Computed values

DFT-r2SCAN gives K3NaAg2Te3 (Amm2, #38) an electron effective mass m* of 0.12 m₀.

r2SCAN+rVV10 gives a film of I4_1/amd BaCu2O2(001) on Fd-3m Si(110), coincidence cell 3 an ideal work of separation of 1.76 J m⁻², a shortest distance across the interface of 1.68 angstrom and an interface dipole (ID) of -3.23 eV.

r2SCAN+U predicts that KMnGa2(PO4)3·2H2O (C2/c, #15) has a valence band effective density of states Nv at 300 K of 9e+20 cm^-3, a spacing between the uppermost valence band and the next one of like spin of 0.00 eV and a magnitude of the VBM offset between spin channels of 1.44 eV.

r2SCAN+U gives NaCu2SnF8 (Cmmm, #65) a bandgap calculated with spin–orbit coupling (SOC) of 0.00 eV.

MS1 gives YHfPdCu (F-43m, #216) a calculated electronic band gap of 0.00 eV.

DFT-r2SCAN predicts that CsK2FeH6 (I4/mmm, #139) has a number of 5p electrons per cesium atom in filled states of 6.0, a cesium 5p band centre (filled states only, valence band top at zero) of -9.98 eV, a number of 3p electrons per potassium atom in filled states of 6.0, a potassium 3p band centre (filled states only, valence band top at zero) of -14.86 eV, a number of 3d electrons per iron atom in filled states of 6.9 and an iron 3d band centre (filled states only, valence band top at zero) of -1.43 eV.

rVV10 gives TlSnGaF6 (P3) a single-crystal elastic constant C33 of 17.07 GPa, a single-crystal elastic constant C44 of 14.49 GPa, an isotropic Poisson ratio (VRH) of 0.269, a longitudinal wave speed cL in a polycrystal of 2.565 km/s, an isotropic aggregate VS of 1.442 km/s and a Debye characteristic temperature from elastic data of 188.4 K.

DFT-r2SCAN gives SrMgZnF6 (P-31c, #163) a ΔEf of -3.54 eV per atom.